formula; symmetry; functional; remark; result
HfFeSe; F-43m; DFT-PBEsol; -; "conventional cell volume 188.9 Å³; number of atoms in the cell 12"
LiCuAl2Se2S2; C2; r²SCAN-L; -; "conventional cell volume 326.3 Å³; number of formula units Z 2; volume per atom 20.39 Å³"
gold (Au); Pmmm, no. 47; r²SCAN+rVV10; -; "conventional cell volume 1051 Å³; number of atoms in the cell 57"
FePdRbF5; Imma, no. 74; PBE+U; -; conventional cell volume (Z = 4) 534.1 Å³
Mo2Ta; Fd-3m, no. 227; DFT-r2SCAN; -; "conventional cell volume 406.5 Å³; number of formula units Z 8; volume per atom 16.94 Å³"
ZrMo4VN6; R3; PET-OMat-S (machine-learned potential); -; conventional cell volume (hexagonal axes, Z = 3) 364.7 Å³
Sc6GeSi2S3; C2/m, no. 12; DFT-r2SCAN; -; "conventional cell volume 463.2 Å³; number of atoms in the cell 24"
Li2GeO3; Cmc21; HSE06+D3; -; "conventional cell volume 244.3 Å³; number of atoms in the cell 24"
NbS2; P-3m1; DFT (LDA); -; "conventional cell volume 53.15 Å³; number of formula units Z 1; volume per atom 17.72 Å³"
Pt5GeP; P4/mmm, no. 123; DFT-r2SCAN; -; "conventional cell volume 107.2 Å³; number of atoms in the cell 7; volume per atom 15.31 Å³"
ScTe; P63/mmc; DFT-r2SCAN; -; "conventional cell volume 203.2 Å³; number of formula units Z 4"
NbZrSi2; Pmc2_1, no. 26; PET-OMat-S (machine-learned potential); -; "conventional cell volume (Z = 4) 265.7 Å³; volume per atom 16.61 Å³"
SnGa2Pd3Sr3; Amm2, no. 38; DFT-PBEsol; -; "conventional cell volume 399.7 Å³; number of formula units Z 2"
Ge2Bi2Te5; Cm; DFT-PBEsol; doubtful: the k-mesh, or the interpolation on it, may be too coarse; "conventional cell volume 568.9 Å³; number of formula units Z 2"
CuAu5; P4/mmm, no. 123; AM05; -; "conventional cell volume 97.51 Å³; number of formula units Z 1; volume per atom 16.25 Å³"
Zn3Sc2Si; Fmmm, no. 69; DFT-PBEsol; -; "conventional cell volume 783.7 Å³; number of atoms in the cell 48; volume per atom 16.33 Å³"